First-principles data

| compound | symmetry | functional | Fermi-level density of states [per eV per atom] |
|---|---|---|---|
| Sn2TeSe3 | Pmn21 | r2SCAN+rVV10 | 0.028 |